{"compound": "interface of CaSnO3 with KNbO3 on CaSnO3(001)", "method": "a dielectric-dependent hybrid+SOC", "remark": "this method failed a lab check: barrier for electrons", "conduction band offset ΔEc (positive if lower in the first layer) [eV]": -1.278}
{"compound": "interface of InGaAs (In content 75%) with InAlAs (In content 62.5%) on In0.75Al0.25As(001)", "method": "HSE06+SOC", "conduction band offset ΔEc (positive if lower in the first layer) [eV]": 0.472, "valence band offset ΔEv (positive if lower in the second layer) [eV]": 0.156, "computed bandgap of the first layer [eV]": 0.415, "computed bandgap of the second layer [eV]": 1.04}
{"compound": "GaSb/Al0.125Ga0.875Sb on GaSb(110)", "method": "HSE06+SOC", "conduction band offset ΔEc (positive if lower in the first layer) [eV]": 0.070, "valence band offset ΔEv (positive if lower in the second layer) [eV]": 0.051, "computed bandgap of the first layer [eV]": 0.593, "computed bandgap of the second layer [eV]": 0.714}
{"compound": "interface of SrZrO3 with LaIn0.75Lu0.25O3 on Ba0.5Pb0.5SnO3(001)", "method": "a dielectric-dependent hybrid+SOC", "remark": "this method failed a lab check: barrier for electrons", "conduction band offset ΔEc (positive if lower in the first layer) [eV]": 0.048}
{"compound": "interface of CdMgSe (Cd content 62.5%) with HgCdSe (Hg content 50%) on GaSb(001)", "method": "HSE06+SOC", "conduction band offset ΔEc (positive if lower in the first layer) [eV]": -1.014, "valence band offset ΔEv (positive if lower in the second layer) [eV]": -0.517, "computed bandgap of the first layer [eV]": 2.043, "computed bandgap of the second layer [eV]": 0.511}
{"compound": "interface of Ge with Si0.5625Ge0.375Sn0.0625 on Ge(001)", "method": "HSE06+SOC", "conduction band offset ΔEc (positive if lower in the first layer) [eV]": -0.282, "valence band offset ΔEv (positive if lower in the second layer) [eV]": 0.282, "computed bandgap of the first layer [eV]": 0.716, "computed bandgap of the second layer [eV]": 0.716}
{"compound": "interface of GaAsP (P content 62.5%) with GaP on GaAs0.25P0.75(001)", "method": "HSE06+SOC", "conduction band offset ΔEc (positive if lower in the first layer) [eV]": -0.145, "valence band offset ΔEv (positive if lower in the second layer) [eV]": 0.216, "computed bandgap of the first layer [eV]": 2.004, "computed bandgap of the second layer [eV]": 2.075}
{"compound": "Si0.90625Sn0.09375/Si on Ge(001)", "method": "HSE06+SOC", "conduction band offset ΔEc (positive if lower in the first layer) [eV]": -0.198, "valence band offset ΔEv (positive if lower in the second layer) [eV]": 0.105, "computed bandgap of the second layer [eV]": 0.469}
{"compound": "interface of In0.9375Al0.0625As0.5P0.5 with In0.8125Al0.0625Ga0.125As0.5P0.5 on InP(001)", "method": "HSE06+SOC", "conduction band offset ΔEc (positive if lower in the first layer) [eV]": 0.021, "valence band offset ΔEv (positive if lower in the second layer) [eV]": 0.038, "computed bandgap of the first layer [eV]": 0.972, "computed bandgap of the second layer [eV]": 1.030}
{"compound": "interface of AlAsSb (Sb content 68.75%) with In0.0625Al0.6875Ga0.25Sb on GaSb(001)", "method": "HSE06+SOC", "conduction band offset ΔEc (positive if lower in the first layer) [eV]": 0.208, "valence band offset ΔEv (positive if lower in the second layer) [eV]": -0.275, "computed bandgap of the first layer [eV]": 1.368, "computed bandgap of the second layer [eV]": 1.301}
{"compound": "Al0.0625Ga0.9375P/Al0.375Ga0.625As0.0625P0.9375 on In0.125Ga0.875P(110)", "method": "HSE06+SOC", "conduction band offset ΔEc (positive if lower in the first layer) [eV]": -0.159, "valence band offset ΔEv (positive if lower in the second layer) [eV]": 0.153, "computed bandgap of the first layer [eV]": 2.179, "computed bandgap of the second layer [eV]": 2.173}
{"compound": "interface of In0.75Al0.1875Ga0.0625As with AlSb on In0.875Al0.125As(001)", "method": "HSE06+SOC", "conduction band offset ΔEc (positive if lower in the first layer) [eV]": 1.05, "valence band offset ΔEv (positive if lower in the second layer) [eV]": -0.371, "computed bandgap of the first layer [eV]": 0.651, "computed bandgap of the second layer [eV]": 1.33}
{"compound": "interface of SiGe (Ge content 37.5%) with SiGe (Ge content 81.25%) on Si0.75Ge0.25(001)", "method": "HSE06+SOC", "conduction band offset ΔEc (positive if lower in the first layer) [eV]": 0.174, "valence band offset ΔEv (positive if lower in the second layer) [eV]": -0.458, "computed bandgap of the first layer [eV]": 0.976, "computed bandgap of the second layer [eV]": 0.692}
{"compound": "interface of InGaAs (In content 25%) with InGaAs (In content 37.5%) on GaAs(001)", "method": "HSE06+SOC", "conduction band offset ΔEc (positive if lower in the first layer) [eV]": -0.0869, "valence band offset ΔEv (positive if lower in the second layer) [eV]": -0.0398, "computed bandgap of the first layer [eV]": 0.950, "computed bandgap of the second layer [eV]": 0.823}
{"compound": "La0.5Bi0.5AlO3/K0.5Ag0.5Ta0.25Nb0.75O3 on LaAl0.75Lu0.25O3(001)", "method": "a dielectric-dependent hybrid+SOC", "remark": "this method failed a lab check: barrier for electrons", "conduction band offset ΔEc (positive if lower in the first layer) [eV]": -1.618}
{"compound": "GaAs0.3125Sb0.6875/AlAs on In0.25Ga0.75As(110)", "method": "HSE06+SOC", "conduction band offset ΔEc (positive if lower in the first layer) [eV]": 0.0781, "computed bandgap of the second layer [eV]": 1.92}